* Sn₂HfO₄ in P4₂/mbc, #135: DFT-r2SCAN unit-cell volume 482.0 Å³, number of formula units Z 4
* NaTl-type NaIn: PET-OMat-S (machine-learned potential) unit-cell volume 420.2 Å³, number of atoms in the cell 16, volume per atom 26.26 Å³
* CsIBr₆ in R3̄, #148: MS1 unit-cell volume (hexagonal axes) 961.6 Å³, number of formula units Z 3, volume per atom 40.07 Å³
* ZnIn₂ in I4/mcm, #140: DFT-PBE unit-cell volume (Z = 4) 279.3 Å³
* Ba₂CaSnTe₄ in P2/m, #10: DFT-r2SCAN unit-cell volume (8 atoms) 305.4 Å³, volume per atom 38.17 Å³
* Y₂TiNbGe₂ in P4̄m2, #115: DFT-r2SCAN unit-cell volume 126.4 Å³, number of formula units Z 1
* YScGaN3 in Imm2: PET-OMat-S (machine-learned potential) unit-cell volume (12 atoms) 146.2 Å³
* Mg₂Au₃TaO₆ in C2/m, #12: DFT-r2SCAN unit-cell volume 309.1 Å³, number of atoms in the cell 24
* Li₅TlO₄ in P2/m, #10: TPSS unit-cell volume 98.91 Å³, number of formula units Z 1
* NiAl4 in R-3m: EAM (force field) (remark: doubtful: it relaxed to a cell whose proportions differ from the given one's by over 8%) unit-cell volume (hexagonal axes, Z = 3) 234.3 Å³, volume per atom 15.62 Å³
* half-Heusler MgNiBi: DFT-PBEsol unit-cell volume 235.3 Å³, number of formula units Z 4, volume per atom 19.61 Å³
* CuAuTe₂ in I4̄2d, #122: r²SCAN+rVV10 unit-cell volume 427.4 Å³, number of formula units Z 4